Calculated properties

r2SCAN meta-GGA gives monoclinic Lu2 O7 Si2 (P21/c) a mean Bader basin volume (Lu) of 12.3 Å³, a mean Bader basin volume (Si) of 2.7 Å³ and a mean Bader basin volume (O) of 15.2 Å³. r2SCAN meta-GGA gives hexagonal Si1 Sn2 Sr6 (P-62m) a mean Bader basin volume (Sr) of 24.3 Å³, a mean Bader basin volume (Sn) of 64.1 Å³ and a mean Bader basin volume (Si) of 57.5 Å³. r2SCAN meta-GGA predicts that tetragonal Co2 Cu1 Nb1 (P4/mmm) has a mean Bader basin volume (Nb) of 12.6 Å³, a mean Bader basin volume (Co) of 12.3 Å³ and a mean Bader basin volume (Cu) of 11.9 Å³. r2SCAN meta-GGA predicts that orthorhombic Ca2 Ga1 Pd2 (Immm) has a mean Bader basin volume (Ca) of 14.6 Å³, a mean Bader basin volume (Pd) of 27.7 Å³ and a mean Bader basin volume (Ga) of 22.9 Å³. r2SCAN meta-GGA gives Ta5Nb2Pt (C2/m) a mean Bader basin volume (Ta) of 17.3 Å³, a mean Bader basin volume (Nb) of 16.1 Å³ and a mean Bader basin volume (Pt) of 21.8 Å³. r2SCAN meta-GGA predicts that W2Ru5SiB2 (P4/mbm) has a mean Bader basin volume (W) of 13.7 Å³, a mean Bader basin volume (Ru) of 14.2 Å³, a mean Bader basin volume (Si) of 9.5 Å³ and a mean Bader basin volume (B) of 6.7 Å³. r2SCAN+rVV10 predicts that monoclinic Br4 Ga1 Li1 (P21/c) has a mean Bader basin volume (Li) of 4.0 Å³, a mean Bader basin volume (Ga) of 12.6 Å³ and a mean Bader basin volume (Br) of 37.7 Å³. r2SCAN+rVV10 gives monoclinic C6H21BN3P (Cc) a mean Bader basin volume (C) of 9.1 Å³, a mean Bader basin volume (H) of 7.3 Å³, a mean Bader basin volume (B) of 3.8 Å³, a mean Bader basin volume (P) of 8.3 Å³ and a mean Bader basin volume (N) of 12.0 Å³. r2SCAN+rVV10 predicts that triclinic C7H14BrNO (P-1) has a mean Bader basin volume (C) of 9.1 Å³, a mean Bader basin volume (H) of 6.0 Å³, a mean Bader basin volume (O) of 14.5 Å³, a mean Bader basin volume (N) of 8.5 Å³ and a mean Bader basin volume (Br) of 42.3 Å³. r2SCAN meta-GGA gives hexagonal Ga1 Nb1 Pt1 (P63/mmc) a mean Bader basin volume (Nb) of 13.8 Å³, a mean Bader basin volume (Pt) of 20.9 Å³ and a mean Bader basin volume (Ga) of 12.7 Å³. r2SCAN meta-GGA gives hexagonal As2 Ni1 Y2 (P63/mmc) a mean Bader basin volume (Y) of 15.3 Å³, a mean Bader basin volume (Ni) of 15.7 Å³ and a mean Bader basin volume (As) of 28.5 Å³. r2SCAN meta-GGA predicts that orthorhombic Al1 Gd1 O3 (Imma) has a mean Bader basin volume (Gd) of 13.6 Å³, a mean Bader basin volume (Al) of 3.0 Å³ and a mean Bader basin volume (O) of 11.6 Å³. r2SCAN meta-GGA predicts that pyrite-type PdS2 (Pa-3) has a mean Bader basin volume (Pd) of 16.0 Å³ and a mean Bader basin volume (S) of 18.0 Å³. r2SCAN+U gives GdCoTeO6 (P-31c) a mean Bader basin volume (Gd) of 14.9 Å³, a mean Bader basin volume (Co) of 7.2 Å³, a mean Bader basin volume (Te) of 8.4 Å³ and a mean Bader basin volume (O) of 13.1 Å³. r2SCAN meta-GGA predicts that orthorhombic Bi1 La4 Pt2 (Cmcm) has a mean Bader basin volume (La) of 26.4 Å³, a mean Bader basin volume (Pt) of 35.8 Å³ and a mean Bader basin volume (Bi) of 48.3 Å³. r2SCAN+rVV10 gives monoclinic Al2 S6 Sn1 Sr1 (C2/c) a mean Bader basin volume (Sr) of 18.2 Å³, a mean Bader basin volume (Al) of 5.1 Å³, a mean Bader basin volume (Sn) of 15.8 Å³ and a mean Bader basin volume (S) of 30.2 Å³. r2SCAN meta-GGA predicts that monoclinic Ir1 Pd2 Te4 (C2/m) has a mean Bader basin volume (Pd) of 18.3 Å³, a mean Bader basin volume (Ir) of 19.8 Å³ and a mean Bader basin volume (Te) of 26.2 Å³. r2SCAN meta-GGA gives hexagonal Ba3 Nb2 O9 Sr1 (P63/m) a mean Bader basin volume (Ba) of 24.6 Å³, a mean Bader basin volume (Sr) of 16.3 Å³, a mean Bader basin volume (Nb) of 9.1 Å³ and a mean Bader basin volume (O) of 15.5 Å³. r2SCAN+rVV10 gives tetragonal Ag2 Ba1 K1 Te4 (I4mm) a mean Bader basin volume (K) of 21.1 Å³, a mean Bader basin volume (Ag) of 21.5 Å³, a mean Bader basin volume (Ba) of 27.0 Å³ and a mean Bader basin volume (Te) of 38.6 Å³. r2SCAN meta-GGA gives trigonal O7 Si2 Tl6 (P-3) a mean Bader basin volume (Tl) of 32.6 Å³, a mean Bader basin volume (Si) of 2.9 Å³ and a mean Bader basin volume (O) of 15.7 Å³. r2SCAN+rVV10 gives tetragonal Ba4 P4 Ti1 (P42/nmc) a mean Bader basin volume (Ba) of 29.5 Å³, a mean Bader basin volume (Ti) of 10.8 Å³ and a mean Bader basin volume (P) of 39.2 Å³. r2SCAN meta-GGA predicts that monoclinic Cd(OH)2 has a mean Bader basin volume (Cd) of 14.8 Å³, a mean Bader basin volume (O) of 15.1 Å³ and a mean Bader basin volume (H) of 2.5 Å³. r2SCAN meta-GGA gives monoclinic Cu1 In1 S3 Ti1 (P21/m) a mean Bader basin volume (Cu) of 11.8 Å³, a mean Bader basin volume (In) of 26.5 Å³, a mean Bader basin volume (Ti) of 9.1 Å³ and a mean Bader basin volume (S) of 24.6 Å³. r2SCAN meta-GGA predicts that rhombohedral Ca3 La1 Mg8 (R3m) has a mean Bader basin volume (Ca) of 18.1 Å³, a mean Bader basin volume (La) of 33.4 Å³ and a mean Bader basin volume (Mg) of 31.5 Å³. r2SCAN meta-GGA gives tetragonal Au3 Ge1 Sn4 Sr2 (P-4m2) a mean Bader basin volume (Sr) of 20.7 Å³, a mean Bader basin volume (Au) of 29.2 Å³, a mean Bader basin volume (Sn) of 25.2 Å³ and a mean Bader basin volume (Ge) of 24.2 Å³. r2SCAN+U gives monoclinic Cu2 Ge3 O8 (C2/m) a mean Bader basin volume (Cu) of 10.0 Å³, a mean Bader basin volume (Ge) of 6.1 Å³ and a mean Bader basin volume (O) of 11.9 Å³. r2SCAN meta-GGA predicts that Y3WAl3Ge2 (P-62m) has a mean Bader basin volume (Y) of 16.0 Å³, a mean Bader basin volume (W) of 36.5 Å³, a mean Bader basin volume (Al) of 12.7 Å³ and a mean Bader basin volume (Ge) of 30.4 Å³. r2SCAN meta-GGA gives rhombohedral Ce1 Li4 Pu3 S8 (R-3m) a mean Bader basin volume (Li) of 4.1 Å³, a mean Bader basin volume (Ce) of 19.6 Å³, a mean Bader basin volume (Pu) of 20.2 Å³ and a mean Bader basin volume (S) of 31.5 Å³. r2SCAN meta-GGA predicts that orthorhombic Fe1 Mn3 V4 (Pmmm) has a mean Bader basin volume (V) of 11.6 Å³, a mean Bader basin volume (Mn) of 14.9 Å³ and a mean Bader basin volume (Fe) of 15.3 Å³. r2SCAN meta-GGA predicts that SrLaMg2 (P4/mmm) has a mean Bader basin volume (Sr) of 25.3 Å³, a mean Bader basin volume (La) of 34.5 Å³ and a mean Bader basin volume (Mg) of 38.7 Å³. r2SCAN meta-GGA predicts that tetragonal Ag2 Ba1 O4 (I41/a) has a mean Bader basin volume (Ag) of 14.9 Å³, a mean Bader basin volume (Ba) of 23.2 Å³ and a mean Bader basin volume (O) of 13.2 Å³. r2SCAN meta-GGA gives monoclinic CuC2N8·H2O (C2/c) a mean Bader basin volume (Cu) of 10.0 Å³, a mean Bader basin volume (C) of 6.5 Å³, a mean Bader basin volume (O) of 17.0 Å³, a mean Bader basin volume (N) of 12.1 Å³ and a mean Bader basin volume (H) of 2.5 Å³.